DFT results

compound, symmetry, system, theory, result, measured
barium aluminum tin silicide (Ba₃Al₂SnSi), "Imm2, no. 44", -, r²SCAN, ΔE_hull 23 meV/atom; cohesive energy 3.57 eV atom⁻¹; DOS at E_F 0.36 per eV per atom; band-structure Sommerfeld coefficient γ_band 5.95 mJ/(mol K²); ρ_calc 4.29 g/cc; ΔE_f with SOC -0.539 eV atom⁻¹, -
intermetallic PtNi, "Pmmn, no. 59", -, PBEsol+DMFT, coefficient of the T-linear term in the electronic heat capacity 17.934 mJ/(mol K²), "Pt0.5Ni0.5 (alloy, disordered fcc, Fm-3m): Sommerfeld coefficient 12.81 mJ/(mol K²) (polycrystal, disordered, low-temperature specific heat)"
intermetallic CoSn₄, "Ccce, no. 68", on the lattice of AuSn4, PBEsol+DMFT, coefficient of the T-linear term in the electronic heat capacity 8.355 mJ/(mol K²), -
zirconium niobium carbide (ZrNbC₂), "P-3m1, no. 164", -, PBEsol+DMFT, coefficient of the T-linear term in the electronic heat capacity 2.340 mJ/(mol K²), -
Cu₃Al alloyed with Zn at 2 of 6 Al positions, -, -, r²SCAN, relative volume change upon formation from the pure elements -3.55 %; energy of formation ΔE_f -0.159 eV/atom; signed distance to the convex hull of competing phases (negative if stable) -0.0063 eV/atom, -
sanguite (KCuCl₃), -, -, r²SCAN, S_vib at 50 K 29.0 J/(mol K); S_vib at 100 K 75.5 J/(mol K); S_vib at 200 K 145.0 J/(mol K); S_vib at 298 K 191.0 J/(mol K); S_vib at 600 K 276.0 J/(mol K); S_vib at 1000 K 339.0 J/(mol K), -
calcium manganese nitride (Ca₂MnN₃), "P-1, no. 2", -, PBEsol+DMFT, coefficient of the T-linear term in the electronic heat capacity 10.536 mJ/(mol K²), -
Sc2HfAl6, P6/mmm, -, r²SCAN, ΔE_hull 53 meV/atom; cohesive energy 4.47 eV atom⁻¹; DOS at E_F 0.30 per eV per atom; band-structure Sommerfeld coefficient γ_band 6.39 mJ/(mol K²); ρ_calc 4.44 g/cc; ΔE_f with SOC -0.470 eV atom⁻¹, -
intermetallic RbAu₃Ga₂, "Pnma, no. 62", -, r²SCAN, ΔE_hull 0.0 meV/atom; cohesive energy 3.14 eV atom⁻¹; DOS at E_F 0.28 per eV per atom; band-structure Sommerfeld coefficient γ_band 3.90 mJ/(mol K²); ρ_calc 10.17 g/cc; ΔE_f with SOC -0.366 eV atom⁻¹, -
Ca2AgZn3Al4, P-4m2, -, r²SCAN, ΔE_hull 49 meV/atom; cohesive energy 2.86 eV atom⁻¹; DOS at E_F 0.36 per eV per atom; band-structure Sommerfeld coefficient γ_band 8.5 mJ/(mol K²); ρ_calc 4.18 g/cc, -
BiIn₂SbTe₄, "P2/m, no. 10", -, r2SCAN+rVV10, S_vib at 50 K 93.6 J/(mol K); S_vib at 100 K 204.8 J/(mol K); S_vib at 200 K 335.2 J/(mol K); S_vib at 298 K 412.8 J/(mol K); S_vib at 600 K 552.0 J/(mol K); S_vib at 1000 K 653.6 J/(mol K), -
intermetallic RuPdZnGa, "Pmmm, no. 47", -, r²SCAN, ΔE_hull 19 meV/atom; cohesive energy 4.12 eV atom⁻¹; DOS at E_F 0.33 per eV per atom; band-structure Sommerfeld coefficient γ_band 3.16 mJ/(mol K²); ρ_calc 10.39 g/cc, -